First-principles data

* LiTiCoH6 [F-43m]: r2SCAN meta-GGA field gradient Vzz (Li) 0.00 ×10²¹ V/m², field gradient Vzz (Ti) 0.00 ×10²¹ V/m², field gradient Vzz (Co) 0.00 ×10²¹ V/m², field gradient Vzz (H) 0.80 ×10²¹ V/m², field gradient's asymmetry (H) 0.38, quadrupole coupling size (H) 0.055 MHz
* AgBi5Nb4O18 [Cm]: r2SCAN meta-GGA field gradient Vzz (Ag) -3.62 ×10²¹ V/m², field gradient's asymmetry (Ag) 0.46
* GaInCo<sub>2</sub>Fe<sub>2</sub>Ti<sub>2</sub> [P-4m2]: r2SCAN meta-GGA field gradient Vzz (In) 1.39 ×10²¹ V/m², field gradient's asymmetry (In) 0.00, quadrupole coupling size (In) 25.9 MHz, highest NQR line (In) 4.31 MHz, field gradient Vzz (Ga) 0.66 ×10²¹ V/m², field gradient's asymmetry (Ga) 0.00
* ReBaLi<sub>3</sub>N<sub>3</sub> [R-3]: r2SCAN meta-GGA field gradient Vzz (N) -2.30 ×10²¹ V/m², field gradient's asymmetry (N) 0.37, quadrupole coupling size (N) 1.14 MHz, highest NQR line (N) 0.961 MHz
* Cu2TiS3 [Cc]: r2SCAN meta-GGA field gradient Vzz (Ti) -2.01 ×10²¹ V/m², field gradient's asymmetry (Ti) 0.68, quadrupole coupling size (Ti) 12.0 MHz, highest NQR line (Ti) 2.45 MHz
* BaAg2P2 [I4/mmm]: r2SCAN meta-GGA field gradient Vzz (P) 10.2 ×10²¹ V/m², field gradient's asymmetry (P) 0.00
* La2Mg4CuAu [Amm2]: r2SCAN meta-GGA field gradient Vzz (Cu) 5.92 ×10²¹ V/m², field gradient's asymmetry (Cu) 0.02, quadrupole coupling size (Cu) 31.5 MHz, highest NQR line (Cu) 15.7 MHz
* NiPd<sub>2</sub>Si [Cmcm]: r2SCAN meta-GGA field gradient Vzz (Pd) 2.44 ×10²¹ V/m², field gradient's asymmetry (Pd) 0.10, quadrupole coupling size (Pd) 39.0 MHz, highest NQR line (Pd) 11.7 MHz, field gradient Vzz (Ni) 4.19 ×10²¹ V/m², field gradient's asymmetry (Ni) 0.74